First-principles data

## Ge₇Si₉ (space group P1)
r²SCAN + spin-orbit coupling results
remark: The undoped crystal's own electrons and holes change the coefficient by 10 μV/K or more up to 10¹⁹ per cm³ at 900 K, and the second set's often at heavier doping and lower temperature too. Those values hang on the gap, and on giving electrons and holes the same relaxation time. r2SCAN usually makes a gap too narrow. HSE06 gives these bands a gap of 1.00 eV
intrinsic S(600 K) along the σ_max axis: 11 μV/K
intrinsic S(900 K) along the σ_max axis: 27 μV/K
S (undoped, second-best conducting axis, 600 K): 17 μV/K
S (undoped, second-best conducting axis, 900 K): 38 μV/K
intrinsic Seebeck coefficient along the least conductive principal axis at 600 K: 55 μV/K
intrinsic Seebeck coefficient along the least conductive principal axis at 900 K: 48 μV/K